DFT-PBEsol run on Co2CuAl2 (I4/mmm, tetragonal) finished: volume of the unit cell (10 atoms) = 118.5 Å³, volume per atom = 11.85 Å³
DFT (r2SCAN) run on LiAgTa2O6 (R3, rhombohedral) finished: volume of the unit cell (hexagonal axes, 30 atoms) = 346.4 Å³
DFT (r2SCAN) run on AlTaO4 (C2/c, monoclinic) (remark: doubtful) finished: volume of the unit cell (24 atoms) = 229.9 Å³, volume per atom = 9.579 Å³
EAM (force field) run on PdPt (Imm2, orthorhombic) finished: volume of the unit cell (16 atoms) = 236.1 Å³, volume per atom = 14.75 Å³